Simulation summary

Task: estimate the r2SCAN meta-GGA result for a random alloy of Sr0.75Ba0.25Cu2Ga [R-3m, rhombohedral].
Answer: mean atomic volume 21 Å³/atom

Task: estimate the r2SCAN meta-GGA result for LaNiPtAl [R3m, rhombohedral].
Answer: electric field gradient Vzz at La -14.2 ×10²¹ V/m², EFG asymmetry parameter η at the La site 0.00, La NQCC (absolute value) 70.8 MHz, highest NQR transition frequency for La 15.2 MHz, electric field gradient Vzz at Ni 3.40 ×10²¹ V/m² and EFG asymmetry parameter η at the Ni site 0.00

Q: What does r2SCAN+rVV10 give for C5H12N2O [C2/c, monoclinic]?
A: The C 2p electron count per atom (filled states) is 2.9, the VBM-referenced center of mass of the occupied C 2p partial DOS is -5.30 eV, the H 1s electron count per atom (filled states) is 0.7, the VBM-referenced center of mass of the occupied H 1s partial DOS is -5.20 eV, the O 2p electron count per atom (filled states) is 4.7 and the VBM-referenced center of mass of the occupied O 2p partial DOS is -2.75 eV.

Task: estimate the HSE06 hybrid DFT result for hexagonal CsNiF3 [P63/mmc].
Answer: calculated Eg 6.2 eV

Task: estimate the r2SCAN+rVV10 with HSE06 band edges result for PbBr2(001) (Pnma) on a MoS2(0001) (R3m) substrate.
Answer: valence band step from MoS2 to PbBr2 -1.21 eV

Task: estimate the HSE06 + spin-orbit coupling result for holes in Ca3La4O9 [R3, rhombohedral].
Answer: Seebeck coefficient α for a doping density of 1e+18/cm³ at 600 K 767 uV/K, Seebeck coefficient α for a doping density of 1e+19/cm³ at 600 K 569 uV/K, Seebeck coefficient α for a doping density of 1e+20/cm³ at 600 K 371 uV/K and Seebeck coefficient α for a doping density of 1e+21/cm³ at 600 K 174 uV/K

Q: What does r2SCAN+rVV10 shifted to the HSE06 gap give for C21H14O5 [P-1, triclinic]?
A: The long-wavelength refractive index is 1.90, the ion-clamped dielectric constant is 3.62, the index of refraction at 589 nm is 1.99, the optical birefringence (λ → ∞) is 0.591, the birefringence at a wavelength of 589 nm is 0.716 and the Vd is 12.

Q: What does r2SCAN meta-GGA give for NaBeAs [P6_3/mmc, hexagonal] (at 300 K)?
A: The median speed of heat-carrying phonons along the lowest-κ direction is 1.9 km s⁻¹ and the median τph (heat carriers, lowest-κ direction) is 10 ps.